Task: estimate the r²SCAN+U result for Co3(C2O4)(SeO3)2 (C2/m).
Answer: conventional cell volume 418.2 Å³ and number of atoms in the cell 34